DFT results

formula, space group, case, theory, lattice volume expansion due to a single hydrogen interstitial [Å3], difference in total cell magnetic moment (with minus without one interstitial H atom) [μB]
Hg3BeTe4, "P-43m, no. 215", H_i, r²SCAN+rVV10, 23.0, 0.00